Computed values

Crystal, Symmetry, System, Theory, Remark, Result
gallium selenide (GaSe2), "Pm, #6", -, r2SCAN+rVV10, -, shear modulus G 11.0 GPa; tensile modulus 28.8 GPa; lateral contraction ratio ν 0.31; ρ 5.02 g/cc; inverse volume compressibility 22.5 GPa; universal elastic anisotropy (AU) 18
Ag3SiP7, "P2_1/m, #11", -, r2SCAN with spin–orbit coupling, "The undoped crystal's own electrons and holes change the coefficient by 10 μV/K or more up to 10¹⁸ per cm³ at 600 K and up to 10¹⁹ at 900 K, and the second set's often at heavier doping and lower temperature too. Those values hang on the gap, and on giving electrons and holes the same relaxation time. r2SCAN usually makes a gap too narrow. HSE06 gives these bands a gap of 0.96 eV", intrinsic thermopower along the most conductive direction at room temperature 62 μV K⁻¹; intrinsic thermopower along the most conductive direction at 600 K 49 μV K⁻¹; intrinsic thermopower along the most conductive direction at 900 K 58 μV K⁻¹; 300 K undoped thermopower along the axis of second-highest σ -573 μV K⁻¹; 600 K undoped thermopower along the axis of second-highest σ -311 μV K⁻¹; 900 K undoped thermopower along the axis of second-highest σ -217 μV K⁻¹
BaSrGaGeN, "P2_1/m, #11", -, r2SCAN+rVV10, -, ratio of bulk modulus to shear modulus 1.55; longitudinal acoustic velocity 4.22 km/s; transverse speed of sound 2.48 km/s; Debye sound velocity vD 2.75 km/s; Debye temperature 281 K; minimum lattice thermal conductivity 0.60 W m-1 K-1
rubidium uranium neptunium selenide (Rb2UNpSe6), "Fm-3m, #225", -, HSE06, -, calculated direct gap Eg^dir 0.70 eV
Pm-3m LaCd(100) on P63mc InN(10-10), -, -, r2SCAN+rVV10, -, shortest distance across the interface 2.50 Å; potential step due to the interface dipole -1.43 eV
Sr-Mg-Ir compound Sr2MgIr, "R3m, #160", -, r2SCAN+rVV10, -, exfoliation energy 29.8 meV/Å²; E_exf per atom 130 meV per atom; monolayer density of states at the Fermi level 0.68 per eV per atom; monolayer work function 2.87 eV; geometric thickness of one layer (without vdW radii) 3.91 Å
barium terbium niobium oxide (Ba2TbNbO6), "I4/m, #87", "(100)-oriented surface, 5.9 Å film", HSE06, -, magnetic moment per atom 0.6 μ_B/atom
chromium aluminum boride (Cr3Al2B2), "Cmmm, #65", -, r2SCAN, -, E_form -0.3 eV per atom